{"formula": "Ca3Ni2O6", "sg": "I4/mmm", "xc": "HSE06", "remark": "other calculations of this phase find no net moment", "net moment per formula unit [μB]": 2.00}
{"formula": "Mn2Co4Zn2C", "sg": "I4/mmm", "xc": "r2SCAN", "net moment per formula unit [μB]": 11.02}
{"formula": "InAl2P3", "sg": "Imm2", "xc": "r²SCAN+rVV10", "net moment per formula unit [μB]": 0.00}
{"formula": "LiOH", "sg": "P4/nmm", "xc": "PBE", "net moment per formula unit [μB]": 0.00}
{"formula": "Nb11Bi2", "sg": "I4/mmm", "xc": "PBEsol", "net moment per formula unit [μB]": 0.00}
{"formula": "YLuTi2O6", "sg": "P-3m1", "xc": "r2SCAN", "net moment per formula unit [μB]": 0.44}
{"formula": "Mg2NbN3", "sg": "C2/m", "xc": "r2SCAN", "net moment per formula unit [μB]": 0.00}
{"formula": "Mn5Ge3N8", "sg": "P-4", "xc": "r2SCAN", "net moment per formula unit [μB]": 3.00}
{"formula": "CaHf3N4", "sg": "Cmmm", "xc": "PBEsol", "net moment per formula unit [μB]": 0.00}
{"formula": "BiB3O6", "sg": "P2/c", "xc": "r2SCAN", "net moment per formula unit [μB]": 0.00}
{"formula": "RbNbO3", "sg": "Pbcm", "xc": "r2SCAN", "net moment per formula unit [μB]": 0.00}
{"formula": "Na3Mn2BiO6", "sg": "C2/m", "xc": "HSE06", "net moment per formula unit [μB]": 0.00}
{"formula": "zinc-blende CdS", "xc": "r2SCAN", "net moment per formula unit [μB]": 0.00}
{"formula": "La6NiAl2", "sg": "Immm", "xc": "r2SCAN", "net moment per formula unit [μB]": 0.00}
{"formula": "Eu5V3O7S6", "sg": "Pmmn", "xc": "r2SCAN", "net moment per formula unit [μB]": 34.00}
{"formula": "C10H8Br2CuI2N2", "sg": "C2/c", "xc": "r²SCAN+rVV10", "net moment per formula unit [μB]": 0.00}
{"formula": "Sr2BiFeO6", "sg": "C2/m", "xc": "r2SCAN", "net moment per formula unit [μB]": 0.00}
{"formula": "MoCoGe", "sg": "P-62m", "xc": "LDA", "remark": "another spin order may be lower", "net moment per formula unit [μB]": 0.54}
{"formula": "LiTiIrPd", "sg": "F-43m", "xc": "r2SCAN", "net moment per formula unit [μB]": 0.00}
{"formula": "W3Mo2N6", "sg": "P63/mcm", "xc": "r2SCAN", "net moment per formula unit [μB]": 0.00}
{"formula": "CoNiAg14", "sg": "Cmmm", "xc": "HSE06", "remark": "another spin order may be lower", "net moment per formula unit [μB]": 1.83}
{"formula": "CsLiAl4Sb2Te4", "sg": "I-4m2", "xc": "r²SCAN+rVV10", "net moment per formula unit [μB]": 0.00}
{"formula": "Fe6Ga2Al", "sg": "C2/m", "xc": "r2SCAN", "net moment per formula unit [μB]": 15.22}
{"formula": "Tl2SrSnS4", "sg": "P21212", "xc": "r²SCAN+rVV10", "net moment per formula unit [μB]": 0.00}